LDA run on HfMoCAs (P3m1) finished: volume of the conventional unit cell (4 atoms) = 55.60 Å³